First-principles data

| Compound | Space group | Case | Theory | Remark | Average electron effective mass [m0] |
|---|---|---|---|---|---|
| RbAgSe | No. 194 | - | r2SCAN+rVV10 | - | 0.11 |
| SbScSeSTe | No. 8 | - | HSE06+D3(BJ) | - | 0.71 |
| ZnCdSn4O6 | Pm | at 2.5 GPa | DFT (PBEsol) | doubtful: the gap is so narrow that the bands may be inverted | 0.70 |
| RuFeP4 | No. 10 | -1% equibiaxial strain in (001) | rMS-RPBEl | - | 1.05 |